| Compound | Symmetry | System | Functional | Remark | Energy of defect formation with the Fermi level at the gap centre [eV] |
|---|---|---|---|---|---|
| zinc-blende GaAs | F-43m | interstitial Co, in the growth that favours it most | r²SCAN with HSE06 band edges | further charges may be stable | 1.93 |
| YAg2GaS4 | P1 | missing Ga atom, Wyckoff site 1a, (x, y, z) = (0.43, 0.55, 0.52), atomic chemical potentials minimizing the defect formation energy | r²SCAN with HSE06 band edges | further charges may be stable | 0.34 |
| La4Al2O9 | P2_1/c | Al antisite on the La site, at (0.47, 0.58, 0.19), Wyckoff 4e, for the growth condition that minimizes the defect's E_f | r²SCAN with HSE06 band edges | further charges may be stable | 3.06 |
| Dy2OS2 | Pnma | F substituting for S, Wyckoff 4c, x = 0.4, y = 0.25, z = 0.01, in the chemical potential limit that most favors the defect | r²SCAN with HSE06 band edges | further charges may be stable | 0.00 |
| InVO4 (indium vanadate) | Cmcm | missing In atom, under the most favorable growth conditions for the defect | r²SCAN with HSE06 band edges | - | 4.57 |
| tetradymite-type Bi2TeSe2 | - | Pm substituting for Bi, under the most favorable growth conditions for the defect | r²SCAN+rVV10 with HSE06 band edges | - | 0.59 |
| ordered GaAs0.875P0.125 | F-43m | Mg substituting for Ga, at (0.62, 0.62, 0.62), Wyckoff 16e, for the growth condition that minimizes the defect's E_f | r²SCAN with HSE06 band edges | - | 0.25 |
| AgAuF4 (silver tetrafluoroaurate) | I4/mcm | missing Ag atom, under the most favorable growth conditions for the defect | r²SCAN with HSE06 band edges | further charges may be stable | -0.28 |
| SrIn2P2 | P6_3/mmc | missing Sr atom, under the most favorable growth conditions for the defect | r²SCAN+rVV10 with HSE06 band edges | further charges may be stable | 0.48 |
| SrAgP | P6_3/mmc | La substituting for Sr, under the most favorable growth conditions for the defect | r²SCAN with HSE06 band edges | - | 1.00 |
| LaSbS2Br2 | P21/c | Br on S's site, site 4e at 0.16 0.07 0.81, in the growth that favours it most | r²SCAN+rVV10 with HSE06 band edges | further charges may be stable | 0.69 |
| Sr2(NO3)(OH)3 | P-62m | O self-interstitial, chemical potentials set by the host's decomposition products | r²SCAN with HSE06 band edges | - | 1.83 |
| Ca2Ti3O8 | C2/m | Cl substituting for O, most favourable growth environment for this defect, position 4i, (x, y, z) = (0.4, 0, 0.55) | r²SCAN with HSE06 band edges | further charges may be stable | -0.47 |
| orthorhombic GeS2 | Fdd2 | S on Ge's site, site 16b at 0.12 0.11 0.27, in the growth that favours it most | r²SCAN+rVV10 with HSE06 band edges | further charges may be stable | 2.14 |
| Mg2Pt3O8 | C2/m | O self-interstitial, chemical potentials set by the host's decomposition products | r²SCAN with HSE06 band edges | further charges may be stable | 2.10 |
| dolomite-type barium titanium borate | - | missing O atom, under the most favorable growth conditions for the defect | r²SCAN with HSE06 band edges | further charges may be stable; The perfect crystal gains by a distortion that a defect or a carrier set off in another calculation, so it is probably unstable at 0 K, and these numbers are for the undistorted form | -1.22 |
| Sr2ZnS3 | Pnma | Fe substituting for Zn, under the most favorable growth conditions for the defect | r²SCAN with HSE06 band edges | - | 0.01 |
| YGaS3 | Ama2 | missing Ga atom, under the most favorable growth conditions for the defect | r²SCAN+rVV10 with HSE06 band edges | further charges may be stable | 2.03 |
| galena (lead sulfide) | Fm-3m | La substituting for Pb, under the most favorable growth conditions for the defect | r²SCAN+rVV10 with HSE06 band edges | further charges may be stable | -0.08 |
| Cs3Y(PO4)2 | P2_1 | missing O atom, Wyckoff site 2a, (x, y, z) = (0.43, 0.32, 0.99), atomic chemical potentials minimizing the defect formation energy | r²SCAN with HSE06 band edges | further charges may be stable | 0.82 |
| Y2OS2 | P21/c | interstitial S, in the growth that favours it most | r²SCAN with HSE06 band edges | further charges may be stable | 1.45 |
| ScI3 (scandium iodide) | R-3 | Mg substituting for Sc, under the most favorable growth conditions for the defect | r²SCAN+rVV10 with HSE06 band edges | further charges may be stable | 0.88 |
| Ru2Ge3 | P-4c2 | missing Ru atom, Wyckoff site 2a, (x, y, z) = (0, 0, 0.25), atomic chemical potentials minimizing the defect formation energy | r²SCAN with HSE06 band edges | further charges may be stable | 2.09 |
| brannerite-type zinc metavanadate | - | Al substituting for Zn, under the most favorable growth conditions for the defect | r²SCAN with HSE06 band edges | further charges may be stable | -0.17 |
| Mg2Cd3Se5 | I-4m2 | Li on Cd's site, site 4e at 0 0 0.2, in the growth that favours it most | r²SCAN+rVV10 with HSE06 band edges | further charges may be stable | 0.38 |
| B2AsP | P-4m2 | missing B atom, under the most favorable growth conditions for the defect | r²SCAN with HSE06 band edges | further charges may be stable | 3.24 |
| Zn2TeSe | Cm | Ni on Zn's site, site 2a at 0.24 0 0.75, in the growth that favours it most | r²SCAN+rVV10 with HSE06 band edges | - | 0.76 |
| ordered Ge0.5Si0.5S2 | I-4 | missing S atom, under the most favorable growth conditions for the defect | r²SCAN with HSE06 band edges | - | 1.40 |
| NaTa3O8 | Ibam | O self-interstitial, under the most favorable growth conditions for the defect | r²SCAN with HSE06 band edges | - | 2.60 |
| Li2MgSi | P-43m | missing Mg atom, Wyckoff 3c, x = 0, y = 0.5, z = 0.5, in the chemical potential limit that most favors the defect | r²SCAN with HSE06 band edges | - | -0.37 |
| K3ErSi3O8(OH)2 | Pnma | missing O atom, 8d (0.13, 0.02, 0.91), at the defect's most favourable chemical potentials | r²SCAN with HSE06 band edges | further charges may be stable | 1.96 |
| Mg6GeO8 | Fm-3m | missing O atom, at (0.23, 0, 0), Wyckoff 24e, for the growth condition that minimizes the defect's E_f | r²SCAN with HSE06 band edges | further charges may be stable | 2.64 |